DFT results

Q: What does r2SCAN give for DyNi2Si2 (dysprosium nickel silicide) (space group I4/mmm)?
A: The conventional cell volume (Z = 2) is 147.1 Å³.